Simulation summary

| Crystal | Theory | Remark | Result |
|---|---|---|---|
| I4/mmm Ba2ZrS4(001) on Pnma Ca2Si(001) | r²SCAN+rVV10 | - | work per unit area to separate the interface into two free surfaces 0.89 J m-2; shortest distance across the interface 2.75 Å |
| Pm-3m TiIr3(110) on F-43m GaP(110) | r²SCAN+rVV10 | this method failed a lab check: work of separation | work per unit area to separate the interface into two free surfaces 3.61 J m-2 |
| I-42d ZnSnSb<sub>2</sub>(110)/P-4m2 HgCdTe<sub>2</sub>(112) [zincblende (110)] interface, fit 4 | r²SCAN+rVV10 | - | reversible work per unit area to separate the interface into two free surfaces 0.92 J m-2; minimum film–substrate interatomic distance 2.66 Å; interface dipole Δ -0.06 eV |
| P2<sub>1</sub>/c XeF<sub>4</sub>(10-2)/P6<sub>3</sub>/mmc MoS<sub>2</sub>(0001) interface | r²SCAN+rVV10 | - | work per unit area to separate the interface into two free surfaces 0.162 J m-2; shortest distance across the interface 2.98 Å; interface dipole Δ 0.141 eV |
| Pnma LaYO3(100) on F-43m VFeSb(110) | r²SCAN+rVV10 | - | work per unit area to separate the interface into two free surfaces 2.09 J m-2; shortest distance across the interface 1.84 Å; interface dipole Δ -1.39 eV |
| R-3m NaRhO<sub>2</sub>(10-14)/I-42d AgInTe<sub>2</sub>(001) interface | r²SCAN+rVV10 | - | work per unit area to separate the interface into two free surfaces 0.95 J m-2; shortest distance across the interface 2.25 Å; interface dipole Δ -1.76 eV |
| Cr(110)–TiB(210) interface | r²SCAN+rVV10 | - | reversible work per unit area to separate the interface into two free surfaces 4.15 J m-2; work of adhesion (capped at twice the metal surface energy) 4.15 J m-2; interface distance d<sub>int</sub> 1.80 Å |
| Fm-3m Ca(111)/Fm-3m HfB<sub>12</sub>(111) interface | r²SCAN+rVV10 | - | work per unit area to separate the interface into two free surfaces 3.33 J m-2; shortest distance across the interface 2.47 Å; work function difference (film minus the substrate) -2.53 eV |
| Pm-3m NiAl(110)/I4/mcm W<sub>5</sub>Si<sub>3</sub>(110) interface | r²SCAN+rVV10 | - | work per unit area to separate the interface into two free surfaces 3.77 J m-2; shortest distance across the interface 2.33 Å; work function difference (film minus the substrate) 0.18 eV |
| Cu(111)–β-gallia-type Ga<sub>2</sub>O<sub>3</sub>(100) interface | r²SCAN+rVV10 | this method failed a lab check: a work of adhesion's change between two substrates | reversible work per unit area to separate the interface into two free surfaces 0.80 J m-2; work of adhesion (capped at twice the metal surface energy) 0.80 J m-2; Young's contact angle 125 ° |
| Pt(001) on SrO(001) (rock salt structure) | r²SCAN+rVV10 | this method failed a lab check: a work of adhesion's change between two substrates | reversible work per unit area to separate the interface into two free surfaces 1.34 J m-2; work of adhesion (capped at twice the metal surface energy) 1.34 J m-2; Young's contact angle 118 ° |
| Rh(111)–corundum-type Ga<sub>2</sub>O<sub>3</sub>(01−12) interface | r²SCAN+rVV10 | this method failed a lab check: a work of adhesion's change between two substrates | reversible work per unit area to separate the interface into two free surfaces 1.89 J m-2; work of adhesion (capped at twice the metal surface energy) 1.89 J m-2; Young's contact angle 107 ° |
| Pnnm NiSb<sub>2</sub>(010)/Cmcm TiSi<sub>2</sub>(021) interface | r²SCAN+rVV10 | - | work per unit area to separate the interface into two free surfaces 1.63 J m-2; shortest distance across the interface 2.28 Å; work function difference (film minus the substrate) -0.28 eV |
| Fm-3m CaF<sub>2</sub>(111)/R-3m GeSb<sub>2</sub>Te<sub>4</sub>(0001) interface | r²SCAN+rVV10 | - | work per unit area to separate the interface into two free surfaces 0.21 J m-2; shortest distance across the interface 3.29 Å; interface dipole Δ -0.16 eV |
| I4/mmm Dy<sub>2</sub>O<sub>2</sub>Te(103)/Pnma LaLuO<sub>3</sub>(100) interface | r²SCAN+rVV10 | - | work per unit area to separate the interface into two free surfaces 1.32 J m-2; shortest distance across the interface 2.17 Å; interface dipole Δ 0.59 eV |
| I-42m Cu<sub>2</sub>CdGeTe<sub>4</sub>(001)/Fm-3m PbS(100) interface | r²SCAN+rVV10 | - | work per unit area to separate the interface into two free surfaces 0.59 J m-2; shortest distance across the interface 2.27 Å |